First-principles data

- Sb₄PTe₇ in P3̄m1: r2SCAN+rVV10 width of hyperbolic range 0.00 eV, mean interband ε2 from 800 to 2500 nm 64